Q: What does PBEsol give for MgC2 (magnesium dicarbide) (I4/mmm, #139)?
A: The conventional cell volume is 71.98 Å³ and the number of atoms in the cell is 6.

Q: What does r2SCAN give for ScZr2Si2 (P4/mbm)?
A: The conventional cell volume (Z = 2) is 188.0 Å³.

Task: estimate the LDA result for post-perovskite magnesium metagermanate.
Answer: conventional cell volume 180.9 Å³ and number of atoms in the cell 20

Q: What does PBE give for θ-tantalum(III) nitride?
A: The conventional cell volume (2 atoms) is 21.84 Å³.

Q: What does LAK give for PdIn (P-6m2, #187)?
A: The conventional cell volume is 39.49 Å³ and the number of formula units Z is 1.

Q: What does PBEsol give for Hf3TaSiC (Aem2, #39)?
A: The conventional cell volume (Z = 4) is 375.7 Å³.

Q: What does OFR2 give for MnRh2Sb (I4/mmm, #139)?
A: The conventional cell volume is 119.9 Å³, the number of atoms in the cell is 8 and the volume per atom is 14.99 Å³.

Q: What does r2SCAN give for Ni5Pt6Ga (Immm, #71)?
A: The conventional cell volume is 320.2 Å³, the number of atoms in the cell is 24 and the volume per atom is 13.34 Å³.

Task: estimate the PBEsol result for Ag3Cu2 (P4/nmm).
Answer: conventional cell volume 145.3 Å³, number of formula units Z 2 and volume per atom 14.53 Å³

Task: estimate the GFN1-xTB (tight binding) result for WSSe (P3m1) (remark: doubtful: it relaxed to a cell whose proportions differ from the given one's by over 8%).
Answer: conventional cell volume (Z = 4) 214.3 Å³ and volume per atom 17.86 Å³

Task: estimate the r2SCAN result for UPtGa (P-62m, #189).
Answer: conventional cell volume (Z = 3) 179.3 Å³ and volume per atom 19.92 Å³

Q: What does r2SCAN+rVV10 give for KBS2 (potassium metathioborate) (R-3c, #167)?
A: The conventional cell volume (hexagonal axes, 72 atoms) is 1729 Å³ and the volume per atom is 24.01 Å³.

Task: estimate the r2SCAN result for Co3Sn2Ge (P6/mmm, #191).
Answer: conventional cell volume (6 atoms) 97.50 Å³

Q: What does r2SCAN give for Cs2ZnSi (Cmcm)?
A: The conventional cell volume is 609.6 Å³ and the number of atoms in the cell is 16.

Task: estimate the r2SCAN result for YPd5Te (P4/mmm, #123).
Answer: conventional cell volume (Z = 1) 128.2 Å³ and volume per atom 18.32 Å³

Q: What does LDA give for BaMg2BiAs (C2/m)?
A: The conventional cell volume is 577.3 Å³ and the number of atoms in the cell is 20.

Task: estimate the rVV10 result for C4F12P2 (P-1).
Answer: conventional cell volume 239.2 Å³ and number of formula units Z 1

Q: What does SCAN give for CaO2 (calcium dioxide) (Immm, #71)?
A: The conventional cell volume (6 atoms) is 76.02 Å³ and the volume per atom is 12.67 Å³.

Task: estimate the r2SCAN result for ZrV2NbN4 (P4/mmm, #123) (remark: not the ground state).
Answer: conventional cell volume (8 atoms) 83.92 Å³

Q: What does SevenNet-l3i5 (machine-learned potential) give for HfZrAlN3 (P3m1, #156)?
A: The conventional cell volume (Z = 1) is 65.48 Å³.

Q: What does r2SCAN+U give for CuVWO6 (R3, #146)?
A: The conventional cell volume (hexagonal axes, Z = 3) is 303.2 Å³.

Task: estimate the r2SCAN result for V6Cu3Ag (Amm2, #38).
Answer: conventional cell volume 263.2 Å³, number of atoms in the cell 20 and volume per atom 13.16 Å³

Task: estimate the r2SCAN result for Y2MgAu4In (P4/mmm).
Answer: conventional cell volume (8 atoms) 166.2 Å³

Q: What does r2SCAN give for Ag5AuSe3 (P-1)?
A: The conventional cell volume (18 atoms) is 390.8 Å³.